ordered RbLiSe0.5S0.5 (P2_1/m, no. 11), 4 + 4 superlattice | r2SCAN meta-GGA | directional harmonic mean hole mass ⟨1/mh*⟩⁻¹: 1.212 m0